{"compound": "Cd2SnO4", "space_group": "Pbam", "system": "(110) surface", "method": "r2SCAN+rVV10", "specific surface energy [J/m^2]": 1.57}
{"compound": "Co2Cu2Al(001)", "space_group": "I4/mmm", "system": "21.3 Å thin film", "method": "SevenNet-l3i5 (machine-learned potential)", "specific surface energy [J/m^2]": 1.05}
{"compound": "Ag2ZnSnTe4", "space_group": "I-4", "system": "(100) surface", "method": "DFT (r2SCAN)", "specific surface energy [J/m^2]": 0.41}
{"compound": "MnFe4Ga(1-11)", "space_group": "P-1", "method": "DFT (r2SCAN)", "specific surface energy [J/m^2]": 2.15}
{"compound": "ZrPtGe(010)", "space_group": "Pnma", "system": "5.9 Å thin film", "method": "PET-OMAD-S (machine-learned potential)", "specific surface energy [J/m^2]": 2.06}
{"compound": "CdAs2O6(10-11)", "space_group": "P-31m", "method": "DFT (r2SCAN)", "specific surface energy [J/m^2]": 0.91}
{"compound": "PrCd2", "space_group": "P6/mmm", "system": "(10-10) surface, 8.8 Å film", "method": "LDA (VWN)", "remark": "doubtful: it includes the strain energy of another functional's geometry", "specific surface energy [J/m^2]": 1.32}
{"compound": "Sc2(HPO3)3(11-22)", "space_group": "P63/m", "system": "top layer H (out of H2O2), then O, O (out of PO), HO (out of HPO), Sc2PO, O, P (out of HPO), P (out of PO), HO2 (out of H2O2) and 2 O", "method": "DFT (r2SCAN)", "specific surface energy [J/m^2]": 0.42}
{"compound": "BeGaAlTe4", "space_group": "I-4", "system": "(103) surface", "method": "DFT (r2SCAN)", "specific surface energy [J/m^2]": 0.43}
{"compound": "HfTiCu3(100)", "space_group": "P4/nmm", "system": "7.9 Å thin film", "method": "DFT (LDA)", "remark": "doubtful: it includes the strain energy of another functional's geometry", "specific surface energy [J/m^2]": 2.69}
{"compound": "ZrOsGe(10-10)", "space_group": "P-62m", "system": "top layer Zr, then Ge", "method": "DFT (r2SCAN)", "specific surface energy [J/m^2]": 2.56}
{"compound": "Hf2ZrNi9", "space_group": "P-3m1", "system": "(0001) surface, no spin", "method": "DFT (PBEsol)", "specific surface energy [J/m^2]": 2.13}
{"compound": "BiTeF(210)", "space_group": "P4/nmm", "method": "DFT (r2SCAN)", "remark": "perhaps lowered by a distortion", "specific surface energy [J/m^2]": 0.10}
{"compound": "SrY2Al2Ge2Te3(011)", "space_group": "Cm", "method": "r2SCAN+rVV10", "specific surface energy [J/m^2]": 0.71}
{"compound": "K3La(AsO4)2(100)", "space_group": "P21", "system": "top layer K, then O", "method": "DFT (r2SCAN)", "specific surface energy [J/m^2]": 0.38}
{"compound": "WMoGeSi3", "space_group": "Cmcm", "system": "(010) surface, 7.9 Å film", "method": "MACE-MPA-0 (machine-learned potential)", "specific surface energy [J/m^2]": 1.99}
{"compound": "Ir5Rh(110)", "space_group": "Amm2", "system": "6.9 Å thin film", "method": "DFT (r2SCAN)", "remark": "doubtful: it includes the strain energy of another functional's geometry", "specific surface energy [J/m^2]": 2.71}
{"compound": "TaVB3(111)", "space_group": "Cmcm", "method": "DFT (r2SCAN)", "specific surface energy [J/m^2]": 2.66}
{"compound": "Pt2Zn(013)", "space_group": "Pnma", "method": "DFT (r2SCAN)", "specific surface energy [J/m^2]": 1.59}
{"compound": "Ba2Zn3As2O2", "space_group": "I4/mmm", "system": "(118) surface", "method": "DFT (r2SCAN)", "specific surface energy [J/m^2]": 0.70}
{"compound": "Na7CuTa4Sb4O24(102)", "space_group": "P-4", "method": "DFT (r2SCAN)", "remark": "may be polar", "specific surface energy [J/m^2]": 1.31}
{"compound": "BaZn2(110)", "space_group": "Imma", "system": "10.5 Å thin film", "method": "AM05", "remark": "doubtful: it includes the strain energy of another functional's geometry", "specific surface energy [J/m^2]": 1.04}
{"compound": "NaGaGeSi2As2", "space_group": "R3m", "system": "(11-20) surface", "method": "r2SCAN+rVV10", "specific surface energy [J/m^2]": 1.09}
{"compound": "Hf5Pd3(110)", "space_group": "P4/mmm", "system": "4.6 Å thin film", "method": "hybrid DFT (HSE06)", "remark": "doubtful: it includes the strain energy of another functional's geometry", "specific surface energy [J/m^2]": 1.80}
{"compound": "Na6CoF8(210)", "space_group": "Fm-3m", "method": "DFT (r2SCAN)", "specific surface energy [J/m^2]": 0.61}
{"compound": "Pd2Ga2O7(20-1)", "space_group": "C2/m", "method": "DFT (r2SCAN)", "specific surface energy [J/m^2]": 0.86}
{"compound": "Ba(OH)I(100)", "space_group": "Pnma", "system": "top layer H, then Ba", "method": "r2SCAN+rVV10", "specific surface energy [J/m^2]": 0.39}
{"compound": "Mn2Pd7I(001)", "space_group": "I4/mmm", "method": "DFT (r2SCAN)", "specific surface energy [J/m^2]": 0.06}
{"compound": "Ti2Ru3Ga", "space_group": "P-3m1", "system": "(10-10) surface, 11.1 Å film", "method": "MACE-MPA-0 (machine-learned potential)", "specific surface energy [J/m^2]": 2.58}
{"compound": "Mo2ZnSi2(110)", "space_group": "P4/mbm", "method": "DFT (r2SCAN)", "specific surface energy [J/m^2]": 2.08}
{"compound": "YPd3Au4(100)", "space_group": "I4/mmm", "system": "6.1 Å thin film", "method": "hybrid DFT (HSE06)", "remark": "doubtful: it includes the strain energy of another functional's geometry", "specific surface energy [J/m^2]": 1.15}
{"compound": "Tl4SeCl2(101)", "space_group": "I-42d", "method": "r2SCAN+rVV10", "specific surface energy [J/m^2]": 0.26}